Computed values

* Ti4ScN5 (Immm): isotropic Eliashberg theory in r²SCAN superconducting temperature by isotropic Eliashberg theory 8.4 K
* ZrNbSi (I4/mmm), spin-orbit: if heavy: isotropic Eliashberg theory in r²SCAN superconducting temperature by isotropic Eliashberg theory 0.0 K